CsTlHfF6 (P312)
functional: r²SCAN
E above hull: 47 meV atom⁻¹
cohesive energy (E_coh): 5.00 eV per atom
D_calc: 4.91 g/cc
formation energy with SOC: -3.376 eV per atom